{"compound": "orthorhombic BaI2", "space_group": "Pnma", "method": "vdW-DF2", "calculated minimum vertical gap between the valence and conduction bands [eV]": 3.42}
{"compound": "MoF₅", "space_group": "C2/c", "method": "HSE06", "calculated maximum bandgap in the neighbourhood of the Fermi energy [eV]": 2.998, "calculated occupied-unoccupied gap [eV]": 1.877, "highest spin moment of any atom [Bohr magnetons]": 0.589}
{"compound": "SnPtO4", "system": "neutral O vacancy (next to 1 Pt and 2 Sn) in a sheet, 36-atom cell", "method": "HSE06", "geometric thickness (center to center of the outermost atoms) [Å]": 2.138, "avg. 1NN radial relaxation around the defect (+ outward, − inward) [Å]": 0.011, "maximum change in position of a host atom [Å]": 0.316}
{"compound": "ferroelectric LiNbO3", "space_group": "R3c", "system": "+1% biaxial strain in the (0001) plane", "measured": "unstrained LiNbO3 (R3c): smallest direct gap 4.3 eV (single crystal, 298 K, direct transition)", "method": "HSE06", "calculated direct band gap [eV]": 5.068}
{"compound": "CrTi₂", "space_group": "I4/mmm", "method": "SCAN", "formation energy [eV per atom]": 0.06}
{"compound": "La₈P₃Te₃S", "space_group": "R-3m", "method": "r²SCAN+rVV10", "first-neighbor distance r(La–P) [Å]": 2.95, "first-neighbor distance r(La–S) [Å]": 3.00, "first-neighbor distance r(La–Te) [Å]": 3.25}
{"compound": "Sn₂In₆Sr", "space_group": "P4/mmm", "method": "r²SCAN", "avg. Bader vol. (Sr) [Å3]": 22.2, "avg. Bader vol. (In) [Å3]": 27.3, "avg. Bader vol. (Sn) [Å3]": 36.5}
{"compound": "LaTlTeSe", "space_group": "F-43m", "system": "(111) slab", "method": "r²SCAN+rVV10", "specific surface energy [J/m^2]": 0.55}
{"compound": "Rh₂NbYSb₂", "space_group": "Pmn2₁", "method": "r²SCAN", "total (electronic + ionic) dielectric constant": 23.2}
{"compound": "TiTa2Si2", "space_group": "P4/mbm", "method": "r²SCAN", "interband imaginary permittivity ε″ at 0.5 eV": 59, "interband imaginary permittivity ε″ at 0.75 eV": 53, "interband imaginary permittivity ε″ at 1 eV": 43, "interband imaginary permittivity ε″ at 1.25 eV": 35, "interband imaginary permittivity ε″ at 1.5 eV": 31, "interband imaginary permittivity ε″ at 2 eV": 24}
{"compound": "Ca6Al7O16F", "space_group": "I-42d", "method": "HSE06", "calculated band gap [eV]": 5.45}
{"compound": "Ga₂In₄N₅As", "space_group": "P3m1", "method": "PET-OMat-S (machine-learned potential)", "remark": "without LO-TO splitting", "highest optical phonon frequency at Γ [1/cm]": 595}